First-principles data

formula	symmetry	method	result
rock-salt PbTe	Fm-3m	r2SCAN+rVV10	unit cell volume (8 atoms) 273.5 Å³
K2HfTe2Cl	P63/mmc	r2SCAN+rVV10	unit cell volume 361.9 Å³; number of atoms in the cell 12
zincblende MgSe	-	r2SCAN meta-GGA	unit cell volume (8 atoms) 210.4 Å³
YZrRu$_{2}$	P4/mmm	GGA-PBEsol	unit cell volume (4 atoms) 71.56 Å³
Pt$_{4}$Ag	C2/m	GGA-PBEsol	unit cell volume (Z = 2) 152.7 Å³
Y$_{4}$BBr$_{5}$	C2/m	r2SCAN meta-GGA	unit cell volume (Z = 2) 550.0 Å³
Mg$_{2}$ZnSe$_{2}$S	Cc	r2SCAN+rVV10	unit cell volume 566.4 Å³; number of formula units Z 4
La$_{3}$Ni$_{2}$Zn$_{7}$	R-3m	r2SCAN meta-GGA	unit cell volume (hexagonal axes, Z = 3) 667.8 Å³
BaSrS2O6	R-3	HSE06 hybrid DFT	unit cell volume (hexagonal axes) 515.6 Å³; number of formula units Z 3; volume per atom 17.19 Å³
Li$_{2}$SrAg$_{2}$	I4/mmm	r2SCAN meta-GGA	unit cell volume 235.1 Å³; number of formula units Z 2; volume per atom 23.51 Å³
Na$_{2}$TaNbO$_{6}$	C2	GGA-PBEsol	unit cell volume 270.4 Å³; number of formula units Z 2; volume per atom 13.52 Å³
Hf$_{4}$Zr$_{8}$Ag$_{3}$Au	I4/mmm	r2SCAN meta-GGA	unit cell volume 682.1 Å³; number of formula units Z 2; volume per atom 21.31 Å³